Computed values

formula	space group	case	method	result
RhSi3P3	P1	-	r2SCAN shifted to the HSE06 gap	refractive index at long wavelengths 4.01; electronic permittivity 16.1; refractive index at 589 nm 5.38; birefringence at long wavelengths 0.437; birefringence at 589 nm 1.326; onset of direct absorption at 1 per μm 1.60 eV
In3Al2B3P8	P222	+2% isotropic strain within the (010) plane	MS-B86bl	mean electron mass 0.31 electron masses
Cs2BaPa2O7	I4/mmm	-	HSE06	computed band gap 4.9 eV
KMnSb	P4/nmm	at 300 K	r2SCAN+rVV10	cubic forces at classical thermal displacements percent of harmonic 22; four phonon percent of heat carrying phonons scattering 8; tunnelling percent of conductivity 2